Calculated properties

* CuCdGaS3 (space group #8): PBEsol cell volume 242.8 Å³, number of atoms in the cell 12
* MgIr8Al7 (space group #166): r²SCAN cell volume (hexagonal axes, 48 atoms) 648.0 Å³
* Pt2Sn3 (space group #194): PBEsol cell volume (10 atoms) 213.7 Å³
* HfTiCo2B6 (space group #12): PET-OMAD-S (machine-learned potential) cell volume (40 atoms) 340.4 Å³, volume per atom 8.510 Å³
* PtCo3 (space group #221): PBEsol cell volume (4 atoms) 46.84 Å³
* FeSi4 (space group #69): PBEsol cell volume (Z = 4) 278.3 Å³
* BaAgP (space group #194): r²SCAN+rVV10 cell volume (Z = 2) 154.3 Å³
* Sr2VSbO6 (space group #33): HSE06 cell volume 684.0 Å³, number of formula units Z 4